Computed values

| Crystal | Symmetry | Theory | Result |
|---|---|---|---|
| Ba4AgAs | R-3m | r2SCAN+rVV10 | unit cell volume (hexagonal axes, 18 atoms) 900.0 Å³; volume per atom 50.00 Å³ |
| LiCaCd | Imma | DFT-r2SCAN | unit cell volume (12 atoms) 302.0 Å³; volume per atom 25.17 Å³ |
| D022 TiAl3 | - | DFT (LDA) | unit cell volume 120.0 Å³; number of formula units Z 2 |
| Na2SrCeBr8 | P2/m | r2SCAN+rVV10 | unit cell volume 403.0 Å³; number of atoms in the cell 12; volume per atom 33.58 Å³ |
| CdHfO3 | R-3 | DFT-PBEsol | unit cell volume (hexagonal axes, 30 atoms) 389.9 Å³ |
| inverse spinel CuFe2O4 | Imma | DFT-HSE06 | unit cell volume 295.1 Å³; number of formula units Z 4 |
| BaAlIO6 | P312 | DFT-r2SCAN | unit cell volume (9 atoms) 129.6 Å³ |
| Hf3RhCu2 | P4/mmm | TM | unit cell volume (Z = 1) 99.34 Å³; volume per atom 16.56 Å³ |
| CaCl2 | Fm-3m | revTPSS | unit cell volume (12 atoms) 304.1 Å³; volume per atom 25.35 Å³ |
| GaSb | Pm-3m | DFT (LDA) | unit cell volume 43.18 Å³; number of formula units Z 1; volume per atom 21.59 Å³ |
| NbRh2Zn | Fmmm | DFT-HSE06 | unit cell volume (16 atoms) 231.2 Å³ |
| In3P2As | C2/m | GFN1-xTB (tight binding) | unit cell volume 670.0 Å³; number of formula units Z 4; volume per atom 27.92 Å³ |
| Sr2ZnPAs | Cmc2_1 | DFT-r2SCAN | unit cell volume 526.5 Å³; number of formula units Z 4; volume per atom 26.32 Å³ |
| ZnMn2MoO6 | R3 | r2SCAN+U+rVV10 | unit cell volume (hexagonal axes, Z = 3) 332.7 Å³ |
| Hf2V3Fe | P63/mmc | DFT-r2SCAN | unit cell volume 188.9 Å³; number of formula units Z 2 |
| KNaThBr6 | P-31c | r2SCAN+rVV10 | unit cell volume (Z = 2) 654.7 Å³ |
| Co3Pt8 | C2/m | SevenNet-l3i5 (machine-learned potential) | unit cell volume 320.2 Å³; number of formula units Z 2 |
| Ba2CaNbO5(OH) | Cm | DFT-r2SCAN | unit cell volume 313.7 Å³; number of atoms in the cell 22; volume per atom 14.26 Å³ |
| CoCuSn2 | P-3m1 | PET-OMat-S (machine-learned potential) | unit cell volume 72.39 Å³; number of atoms in the cell 4; volume per atom 18.10 Å³ |
| BaMoSbO6 | P312 | SevenNet-l3i5 (machine-learned potential) | unit cell volume 146.3 Å³; number of formula units Z 1 |
| Cs2K2Mg4Sb3As | I4mm | PET-OMAD-S (machine-learned potential) | unit cell volume (24 atoms) 776.8 Å³ |
| AgS2 | Pnnm | r2SCAN+rVV10 | unit cell volume 118.6 Å³; number of formula units Z 2; volume per atom 19.77 Å³ |
| Hf2NiAl3 | R-3m | DFT-r2SCAN | unit cell volume (hexagonal axes, 18 atoms) 290.0 Å³ |
| In5P4As | R3m | DFT-PBE | unit cell volume (hexagonal axes) 811.8 Å³; number of atoms in the cell 30 |
| Sc2(SO4)3 | R-3 | DFT-r2SCAN | unit cell volume (hexagonal axes) 1494 Å³; number of atoms in the cell 102 |
| Ni2TiSnO6 | R3 | MACE-MPA-0 (machine-learned potential) | unit cell volume (hexagonal axes) 329.3 Å³; number of atoms in the cell 30 |
| HfAlC2 | P4/mmm | DFT (LDA) | unit cell volume 44.08 Å³; number of formula units Z 1 |
| Sc2LiAl2 | P4/mbm | r2SCAN+rVV10 | unit cell volume (10 atoms) 201.3 Å³ |
| B20 CoSi | - | DFT-PBEsol | unit cell volume 85.16 Å³; number of formula units Z 4 |
| CoRu5Ir6 | Immm | DFT-r2SCAN | unit cell volume 328.6 Å³; number of formula units Z 2 |
| AgBiO2 | R-3m | DFT-PBEsol | unit cell volume (hexagonal axes) 217.7 Å³; number of formula units Z 3; volume per atom 18.14 Å³ |
| CsK2Bi | F-43m | r2SCAN+rVV10 | unit cell volume 698.4 Å³; number of atoms in the cell 16 |